DFT results

SrMnP (space group P4/nmm) by MACE-MPA-0 (machine-learned potential) => volume of the conventional unit cell (Z = 2) 133.9 Å³
NaPt2BeB (space group Fdd2) by DFT (PBE) => volume of the conventional unit cell (Z = 8) 618.8 Å³
tetragonal GePb₂C₂Sn (space group No. 119) by HISS => volume of the conventional unit cell 257.5 Å³, number of atoms in the cell 12
hcp Rh by MACE-MPA-0 (machine-learned potential) => volume of the conventional unit cell (2 atoms) 28.13 Å³
trigonal Bi₂TiSc₃P₂ (space group No. 156) by r2SCAN meta-GGA => volume of the conventional unit cell 172.0 Å³, number of atoms in the cell 8
orthorhombic Mo₃W (space group No. 72) by r2SCAN meta-GGA => volume of the conventional unit cell 514.6 Å³, number of formula units Z 8
trigonal Ru₂SrS₆ (space group No. 162) by vdW-DF3-opt1 => volume of the conventional unit cell (Z = 1) 170.0 Å³
tetragonal ordered Ga₀.₅Al₀.₅P (space group No. 115) by PW91 => volume of the conventional unit cell (4 atoms) 84.21 Å³